Simulation summary

compound & space group & case & theory & remark & result \\
\hline
SrCaMgP2 & Cmc21 & interstitial Cu & a hydrogen-like model (on r2SCAN+rVV10's band mass) & a hydrogen-like estimate & donor level below the CBM 0.02 eV; distance of the deepest charge transition level from the closer band edge 0.02 eV \\
C$_{18}$H$_{20}$Au$_{2}$N$_{8}$ & P$\bar{1}$ & - & r2SCAN+rVV10 & - & C24 4.7 GPa; C25 -6.0 GPa; C26 -3.8 GPa; C34 12.6 GPa; C35 -12.1 GPa; C36 -6.7 GPa \\
Pd2AuSn & Fm-3m & - & PET-MAD-S 1.6 (machine-learned potential) & - & VRH shear modulus G 15.72 GPa; Young's modulus (Voigt–Reuss–Hill average) 45.26 GPa; c$_{11}$ 126.4 GPa; c$_{12}$ 124.6 GPa; c$_{44}$ 48.19 GPa; Poisson's ratio (Hill) 0.440 \\
Cu$_{4}$Zn$_{4}$Ga & I4/mmm & - & r2SCAN & - & volume-normalised absorption cross-section of a small spherical particle in water over 400–700 nm 15 μm²/μm³; volume-normalised absorption cross-section of a small spherical particle in water over 700–1350 nm 2.6 μm²/μm³ \\
LaMg$_{2}$Cu$_{2}$ & I4/mmm & - & optB88-vdW & - & enthalpy of formation -0.17 eV/atom \\
Fe$_{2}$Pd$_{6}$B & Fm$\bar{3}$m & double counting: fixed, bands: r2scan, kelvin: 600 & r2SCAN+DMFT at 600 K with a fixed double counting & - & magnetic-ion contribution to the states at the poorer edge of the DMFT gap (0 if there is no gap or a wide band sets it) 0.00 %; average long-lived magnetic moment of the Fe atoms from DMFT 2.99 μ_B \\
NbCo$_{5}$ & P$\bar{6}$2m & - & PBEsol & - & softest optical mode frequency at q = 0 (negative if unstable) 165.5 1/cm \\
AuTlSb & Pna2$_{1}$ & - & HSE06 & - & calculated E$_{g}$ 0.00 eV \\
Cu2F5 & C2/c & - & HSE06 & - & calculated E$_{g}$ 1.16 eV \\
Cs$_{3}$Li$_{2}$CeBr$_{8}$ & P$\bar{3}$m1 & - & r2SCAN+U & - & E$_{hull}$ 61 meV atom⁻¹; density 3.61 g/cm^3 \\
TaS$_{2}$ (tantalum disulfide) & R$\bar{3}$m & sheared by +6.75% between the [11$\bar{2}$0] and [1$\bar{1}$00] axes & rVV10 & - & softest optical mode frequency at q = 0 (negative if unstable) 199.2 1/cm \\
Fe$_{2}$Ga$_{2}$S$_{5}$ & P$\bar{3}$m1 & under uniaxial strain of +2.4% in the [11$\bar{2}$0] direction, other dimensions fixed & rVV10 & not the ground state & softest optical mode frequency at q = 0 (negative if unstable) 30.89 1/cm \\